Q: What does DFT-r2SCAN give for HfMn6Ge6 (space group #191) (remark: without LO-TO splitting)?
A: The highest phonon wavenumber at q = 0 (without LO–TO splitting) is 359 cm^-1.

Q: What does HSE06 with spin–orbit coupling give for electrons in MgGa2SnO6 (space group R3)?
A: The thermopower at 600 K for a doping level of 1e+18 cm⁻³ is -419 μV K⁻¹, the thermopower at 600 K for a doping level of 1e+19 cm⁻³ is -227 μV K⁻¹ and the thermopower at 600 K for a doping level of 1e+20 cm⁻³ is -78 μV K⁻¹.